Calculated properties

According to r2SCAN+rVV10 with HSE06 band edges, P3221 SiO2(10-10) on Pnma LaFeO3(110) has a valence band offset of SiO₂ with respect to LaFeO₃ of -1.93 eV and a conduction band offset of SiO₂ with respect to LaFeO₃ of 2.27 eV.